Calculated properties

## Ba2AlNbO6 (space group R-3m)
DFT (r2SCAN) results
shear modulus μ: 70.5 GPa
tensile modulus: 181 GPa
Poisson's ratio ν: 0.28
calculated density: 6.06 g/cm3
inverse volume compressibility: 140 GPa
universal anisotropy index A^U: 0.45

## tetragonal SrSnO3 (space group I4/mcm), self-trapped hole
DFT (r2SCAN) results
self-trapping energy EST: 0.48 eV
energy level above the valence band maximum: 1.52 eV
lattice deformation energy: 1.04 eV